First-principles data

tetragonal Ni₈Ge (space group I4/mmm, no. 139), neutral vacancy on the nickel sublattice (V_Ni) (next to 1 Ge and 11 Ni), cell size N_atoms = 27; r2SCAN; density of states within about 0.4 eV of the Fermi level: 1.056 states/eV per atom; net spin moment of the cell: 11.74 μB; largest spin moment on one atom: 0.650 μB
cubic SiF₄ (silicon tetrafluoride) (space group I4̄3m, no. 217); HSE06+BSE; binding energy of the lowest direct exciton: 3.705 eV; energy of the lowest bright exciton: 8.142 eV; refractive index at 589 nm with excitons: 1.349
orthorhombic SBr₃Cl (space group Pmn2₁, no. 31); r2SCAN+rVV10; nearest neighbours (S–Cl): 2.02 Å; nearest neighbours (S–Br): 2.32 Å; nearest neighbours (Br–Br): 2.72 Å
cubic barium stannate (space group Pm3̄m, no. 221); B3LYP; elastic constant C33: 264 GPa; elastic constant C44: 99.5 GPa; elastic constant C66: 99.5 GPa
Sr2CaAl9 (space group R-3m); r2SCAN; unscreened plasma energy of free electrons: 4.10 eV; least unscreened plasma energy over polarisations: 3.86 eV; lowest plasmon: 13.08 eV; plasmonic quality −ε1/ε2 at 633 nm: 0.41; sunlight absorbed by an opaque piece: 31 %; daylight through a 10 nm film: 17 %
orthorhombic Ni₅PdCu₆ (space group Immm, no. 71); r2SCAN; states at the Fermi level: 0.76 per eV per atom
HfZrIr2Sb2 (space group Pm); r2SCAN; mean Bader basin volume (Hf): 14.3 Å³; mean Bader basin volume (Zr): 14.3 Å³; mean Bader basin volume (Ir): 24.9 Å³; mean Bader basin volume (Sb): 23.7 Å³
cubic perovskite barium titanate (211), terminated by half a plane of O, with BaTiO beneath, from the bulk band edges; r2SCAN; surface electron affinity: 3.90 eV [expt.: BaTiO3 (P4mm): surface electron affinity = 3.82 eV]
Mn2Fe4SiGe (space group P4/mmm); optB88-vdW (remark: doubtful: it includes the strain energy of another functional's geometry); formation energy: -0.20 eV per atom
EuMoO4 (space group I41/a), (001) surface, 11.5 Å film; HSE06; surface ionization energy: 4.54 eV
Zn3SeS2 (space group Cc), Ce on Zn's site, site 4a at 0.02 0.24 0.5, in the growth that favours it most; r2SCAN with HSE06 band edges (remark: further charges may be stable); formation energy with Fermi level in mid gap: 1.52 eV
MnCo5Al4 (space group P4/mmm); r2SCAN; bulk modulus: 183 GPa
zinc-blende mercury selenide (space group F4̄3m, no. 216); r2SCAN0; Debye temperature: 155 K [expt.: Debye temperature = 153 K (sphalerite, 0 K)]
tetragonal La₂Zn₄GeSi₃ (space group P4̄m2, no. 115); r2SCAN; colour CIELAB (L*): 81; colour CIELAB (a*): 1; colour CIELAB (b*): 0.00; colour CIELAB (C*): 1
orthorhombic Zr₂Co₂Cu (space group Immm, no. 71); r2SCAN; formation energy: -0.19 eV per atom
hexagonal Ti₄GeN₃ (space group P6₃/mmc, no. 194); r2SCAN; density: 5.73 g/cm³; energy above competing phases: 10 meV/atom; cohesive energy: 6.24 eV/atom; states at Fermi level: 0.45 per eV per atom
rhombohedral Zr₂AuAl₃ (space group R3̄m, no. 166); PBEsol; resistivity times mean free path, ρλ (in the basal plane): 21.52 10⁻¹⁶ Ω m²; resistivity times mean free path, ρλ (along c): 19.11 10⁻¹⁶ Ω m²; Poisson's ratio (Hill average): 0.235; longitudinal speed of sound in a polycrystal: 5.832 km/s; transverse speed of sound in a polycrystal: 3.431 km/s; elastic Debye temperature: 437.2 K
trigonal HgZn₂S₂Te (space group P3m1, no. 156); Stillinger-Weber (force field); lowest optical phonon at the zone centre (negative if imaginary): 27.62 cm⁻¹
trigonal Li₂ThSb₂ (space group P3̄m1, no. 164); r2SCAN+rVV10 shifted to the HSE06 gap; theoretical onset above band gap: 0.58 eV; onset of direct absorption at 10 per μm: 1.51 eV; direct absorption at 589 nm: 48 per μm; efficiency of an ideal solar cell 0.5 μm thick by direct absorption: 15.6 %
tetragonal ordered Ta₁.₇₅Nb₀.₂₅Mo (space group I4/mmm, no. 139); PBEsol; formation energy: -0.12 eV per atom
orthorhombic Cu₂SO₄ (copper(I) sulfate) (space group Fddd, no. 70); r2SCAN+SOC; undoped conductivity over relaxation time (a, 900 K): 0.00062 ×10¹⁸ per Ω m s; undoped conductivity over relaxation time (b, 900 K): 0.0011 ×10¹⁸ per Ω m s; undoped conductivity over relaxation time (c, 900 K): 0.00052 ×10¹⁸ per Ω m s
Ce6CdSi2S14 (space group P3); r2SCAN; mean Bader charge (Ce): 1.93 e; mean Bader charge (Cd): 0.91 e; mean Bader charge (Si): 2.71 e; mean Bader charge (S): -1.28 e
RuAl(100)/AlGaN₂(010) [wurtzite (10-10)] interface; r2SCAN+rVV10 (remark: this method failed a lab check: work of separation); work of separation: 3.02 J/m²
KNaAuBi (space group P21/m); r2SCAN+rVV10 shifted to the HSE06 gap; theoretical onset above band gap: 0.30 eV; onset of direct absorption at 10 per μm: 1.44 eV; direct absorption at 589 nm: 54 per μm; efficiency of an ideal solar cell 0.5 μm thick by direct absorption: 22.6 %